Simulation summary

BiCrO4F in C2/m, (001) surface, ending in O over CrO, from the bulk band edges | HSE06 | E<sub>vac</sub> − E<sub>CBM</sub>: 5.78 eV
Cl<sub>2</sub>GeY<sub>2</sub> in R-3m, two-dimensional crystal, 2-layer | HSE12s | E<sub>vac</sub> − E<sub>CBM</sub>: 3.98 eV
PtS<sub>3</sub>Se<sub>7</sub>Sn<sub>4</sub> in Cm, two-dimensional crystal, 2-layer | HISS (remark: doubtful) | E<sub>vac</sub> − E<sub>CBM</sub>: 5.16 eV
AgGaO<sub>4</sub>Pt in Imma, (110) face, top layer a half-occupied layer of Ag, then 2 O, from the bulk band edges | r2SCAN | E<sub>vac</sub> − E<sub>CBM</sub>: 4.36 eV
monoclinic nickel diphosphide in C2/c, (20-1) face, top layer P, then Ni, from the bulk band edges | HSE06 | E<sub>vac</sub> − E<sub>CBM</sub>: 4.53 eV
Ag2Al2TeS3 in C2, (110) surface, ending in Ag over S, from the bulk band edges | HSE06 | E<sub>vac</sub> − E<sub>CBM</sub>: 3.83 eV
Cu<sub>2</sub>GaInS<sub>4</sub> in I-4, (101) face, top layer Cu, then S and Cu, from the bulk band edges | HSE06 | E<sub>vac</sub> − E<sub>CBM</sub>: 4.26 eV
Ca<sub>3</sub>S<sub>4</sub>Sn in P4/mmm, (001) face, top layer CaS, then CaS and CaS, from the bulk band edges | HSE06 | E<sub>vac</sub> − E<sub>CBM</sub>: 2.34 eV
spurrite CCa<sub>5</sub>O<sub>11</sub>Si<sub>2</sub>, (10-1) face, top layer 2 Ca, then CaO<sub>2</sub>, from the bulk band edges | HSE06 | E<sub>vac</sub> − E<sub>CBM</sub>: -0.65 eV
O<sub>3</sub>SrV in P2<sub>1</sub>/m, (11-1) face, top layer O, then 2 O, from the bulk band edges | HSE06 | E<sub>vac</sub> − E<sub>CBM</sub>: 2.59 eV
CdSiAsP in I212121, (001) surface, ending in half a plane of As over CdSi, from the bulk band edges | r2SCAN | E<sub>vac</sub> − E<sub>CBM</sub>: 4.06 eV
AgF<sub>5</sub>Pt in C2/c, (11-1) face, top layer Ag, then F, from the bulk band edges | r2SCAN | E<sub>vac</sub> − E<sub>CBM</sub>: 6.19 eV